Computed values

When Ti₆C₂O₃N [C2/m] is calculated with DFT (r2SCAN), the color coordinate L* is 83, the a* is -4, the CIELAB b* (+ yellow, − blue) is 12 and the metric chroma C*_ab is 13.